Simulation summary

PET-OMAD-S (machine-learned potential) gives tetragonal BaFe2As2 a cell volume (Z = 2) of 189.3 Å³ and a volume per atom of 18.93 Å³. PET-OMAD-S (machine-learned potential) predicts that Cd2HgS3 (P3m1, trigonal) has a cell volume (Z = 1) of 149.5 Å³ and a volume per atom of 24.92 Å³. rev-vdW-DF2 predicts that HfAu (P4/nmm, tetragonal) has a cell volume of 76.72 Å³ and a number of formula units Z of 2. DFT (PBEsol) gives Nb2SnPb3 (Fdd2, orthorhombic) a cell volume of 1113 Å³ and a number of atoms in the cell of 48. vdW-DF-cx gives PbSe (Cmcm) a cell volume of 222.9 Å³, a number of atoms in the cell of 8 and a volume per atom of 27.86 Å³. PBE+D3(BJ) gives ordered GaSe0.5S0.5 (P3m1, trigonal) a cell volume of 182.9 Å³ and a number of atoms in the cell of 8. r2SCAN+rVV10 gives ZnSn2 (Fm-3m) a cell volume (12 atoms) of 294.1 Å³. revTPSS gives rutile-type NiF2 a cell volume (6 atoms) of 67.20 Å³. r2SCAN meta-GGA predicts that FeAu6HgBi4Sb12 (R-3, rhombohedral) has a cell volume (hexagonal axes) of 1889 Å³ and a number of formula units Z of 3. r2SCAN0 predicts that LiBa4B3N6 (Im-3m) has a cell volume of 480.9 Å³, a number of atoms in the cell of 28 and a volume per atom of 17.17 Å³. PET-OMat-S (machine-learned potential) gives ordered Ge0.75Si0.25 (R3m, rhombohedral) a cell volume (hexagonal axes, 12 atoms) of 274.5 Å³. r2SCAN meta-GGA gives Na3SbS4 (I-42m, tetragonal) a cell volume (Z = 2) of 460.2 Å³ and a volume per atom of 28.76 Å³. rSCAN predicts that Ba2AlTaO6 (P4/mmm, tetragonal) has a cell volume of 129.4 Å³ and a number of atoms in the cell of 10. LAK predicts that Cs2SeI4 (I4/mmm, tetragonal) has a cell volume (Z = 2) of 733.0 Å³. PET-OMat-S (machine-learned potential) gives Ba2NiGe (R3m, rhombohedral) a cell volume (hexagonal axes, 12 atoms) of 446.2 Å³. r2SCAN meta-GGA gives Cu2MgSnTe4 (I-42m, tetragonal) a cell volume (16 atoms) of 479.0 Å³.